{"formula": "Al1 Ga1 Sb2", "sg": "P-4m2", "xc": "r2SCAN+rVV10", "specific heat at 300 K [J/(g K)]": 0.274}
{"formula": "tetragonal rutile tin dioxide", "xc": "r2SCAN meta-GGA", "specific heat at 300 K [J/(g K)]": 0.370}
{"formula": "bulk Janus 3R-molybdenum sulfide selenide", "xc": "r2SCAN+rVV10", "specific heat at 300 K [J/(g K)]": 0.318}
{"formula": "CaTa4O11", "sg": "P6322", "xc": "r2SCAN meta-GGA", "specific heat at 300 K [J/(g K)]": 0.321}